DD-RSH-CAM with spin-orbit coupling predicts that LiNbO3-type MgSnO3 has an offset of the lowest direct gap above the band gap calculated with DD-RSH-CAM of 0.10 eV.